Computed values

r²SCAN+rVV10 gives C18H14MnN8O4 [P-1] an elastic constant (C24) of -3.9 GPa, an elastic constant (C25) of -2.4 GPa, an elastic constant (C26) of -9.2 GPa, an elastic constant (C34) of -2.3 GPa, an elastic constant (C35) of -10.4 GPa and an elastic constant (C36) of -2.5 GPa.